Ti10AlGa (space group C2/m) by r²SCAN => cell volume 400.9 Å³, number of formula units Z 2
wurtzite cadmium selenide (space group P63mc, no. 186) by mBEEF => volume of the conventional unit cell (4 atoms) 117.3 Å³, volume per atom 29.33 Å³
CsRhPtGe2 (space group I-4m2, no. 119) by r²SCAN => unit cell volume 252.3 Å³, number of formula units Z 2
rock salt rubidium chloride (space group Fm-3m, no. 225) by GGA-PBEsol => volume of the unit cell (8 atoms) 280.2 Å³
Ba4AgN (space group P21/c) by r²SCAN => cell volume V 1045 Å³, number of formula units Z 4
Mg2PI (space group Pna21, no. 33) by HSE06 => unit cell volume 484.5 Å³, number of formula units Z 4
AgCuF6 (space group R-3, no. 148) by r²SCAN+D4 => cell volume (hexagonal axes) 292.6 Å³, number of formula units Z 3
MgPbAs2 (space group P3m1) by SCAN => conventional cell volume (4 atoms) 115.5 Å³
Ca2MgSi2 (space group P4/mbm, no. 127) by r²SCAN => cell volume V (10 atoms) 234.9 Å³
Ba2RuAuN (space group P4/mmm, no. 123) by r²SCAN+rVV10 => unit cell volume 122.8 Å³, number of atoms in the cell 5
Al2V2O7 (space group C2/c) by r²SCAN+U => volume of the conventional unit cell (Z = 4) 502.0 Å³
indium nitride (space group P-6m2, no. 187) by r²SCAN+D4 => cell volume V 26.04 Å³, number of formula units Z 1
Rb2Te2 (space group Immm) by r²SCAN+rVV10 => conventional cell volume (8 atoms) 386.2 Å³, volume per atom 48.28 Å³
MgCrV(PO4)2(OH)2 (space group P-1) by r²SCAN+U => unit cell volume 175.1 Å³, number of formula units Z 1
Li2NiHfS4 (space group P2/m, no. 10) by GGA-PBEsol => volume of the unit cell 130.9 Å³, number of formula units Z 1
MnGe (space group P213) by GGA-PBEsol => cell volume V 102.6 Å³, number of formula units Z 4
Pd2Cd (space group C2/m, no. 12) by r²SCAN+SOC => volume of the unit cell 194.8 Å³, number of atoms in the cell 12
C2N2Te4 (space group P21/c, no. 14) by rVV10 => unit cell volume (32 atoms) 927.7 Å³
Zr5Be (space group R32, no. 155) by PET-OMAD-S (machine-learned potential) => unit-cell volume (hexagonal axes) 365.2 Å³, number of formula units Z 3
Rb2KNaBr4 (space group P2/m, no. 10) by r²SCAN+rVV10 => unit cell volume (8 atoms) 280.2 Å³
MoRh6In (space group P4/mmm, no. 123) by r²SCAN => conventional cell volume (Z = 1) 116.5 Å³, volume per atom 14.56 Å³
tantalum pentoxide (space group Cmmm, no. 65) by LDA => volume of the unit cell 188.9 Å³, number of atoms in the cell 14
Pb2Bi2Ti4O13 (space group Imm2, no. 44) by HSE06 => unit cell volume 543.1 Å³, number of formula units Z 2
KAlTe2 (space group I4/mcm, no. 140) by r²SCAN+rVV10 => cell volume V (Z = 4) 507.4 Å³, volume per atom 31.71 Å³
Fe2CoMnB2 (space group Fmm2) by MACE-MPA-0 (machine-learned potential) => unit-cell volume (24 atoms) 211.0 Å³
Ho2NBr2 (space group R-3m, no. 166) by r²SCAN+rVV10 => unit-cell volume (hexagonal axes) 324.9 Å³, number of formula units Z 3, volume per atom 21.66 Å³
LaMg2Bi2 (space group P-3m1, no. 164) by r²SCAN => volume of the conventional unit cell 154.4 Å³, number of formula units Z 1
Mg2SnSiAs4 (space group I-4, no. 82) by HSE06 => unit cell volume 406.1 Å³, number of formula units Z 2, volume per atom 25.38 Å³
La3CdO4 (space group Pm-3m) by LDA+U => conventional cell volume 127.1 Å³, number of atoms in the cell 8
PtTi2Te4 (space group C2/m) by r²SCAN+rVV10 => unit-cell volume 3678 Å³, number of atoms in the cell 140
Y12Fe6Ga (space group Im-3, no. 204) by r²SCAN => volume of the unit cell 935.9 Å³, number of atoms in the cell 38
Cd5Hg3S7Se (space group R3m, no. 160) by Stillinger-Weber (force field) => unit-cell volume (hexagonal axes) 1214 Å³, number of atoms in the cell 48